First-principles data

Compound	System	Method	Surface EA [eV]
hexagonal perovskite Ba3MgRu2O9	(10-10) facet, outermost layer half a plane of Ba2Mg2, subsurface O, from the bulk band edges	HSE	1.96